Calculated properties

C₁₀H₆Ag₂N₁₀O₆ in C2/c, No. 15; r2SCAN+rVV10; elastic constant C46: 0.4 GPa
HfTe (hafnium telluride) in P6̄m2, No. 187, gap: HSE06, wavelength: 365, period: 100, width: 30, height: 150; an index that was given by hand (remark: with an index that was given by hand); wire-grid polarizer extinction ratio at 365 nm: 24.0 dB; wire-grid polarizer transmittance at 365 nm: 66 %; film refractive index at 365 nm: 2.59; 365 nm k value of the film: 1.93
La-Y-Ni compound LaY₂Ni₉ in R3̄m, No. 166; DFT (r2SCAN); rigidity modulus: 54.7 GPa; Young's modulus E: 145 GPa; Poisson's ratio σ: 0.32; density ρ: 8.09 g/cm³; modulus of hydrostatic compression: 137 GPa; universal anisotropy index (5G_V/GR + KV/KR − 6): 0.19
K3RuO4F in I4/mcm; hybrid DFT (HSE06); largest unsigned sphere-projected magnetic moment among ruthenium sites: 0.83 μB; largest unsigned sphere-projected magnetic moment among oxygen sites: 0.18 μB